Calculated properties

According to LDA, Mo3SeS5 (space group #8) has a conventional cell volume of 311.4 Å³ and a number of atoms in the cell of 18. According to r²SCAN, LaCu2Al (space group #194) has a conventional cell volume (Z = 2) of 159.0 Å³. At the r²SCAN level, Rh2ZnAl (space group #225) shows a conventional cell volume (16 atoms) of 211.4 Å³. At the vdW-DF3-opt2 level, potassium calcium fluoride (space group #62) shows a conventional cell volume of 330.0 Å³ and a number of atoms in the cell of 20.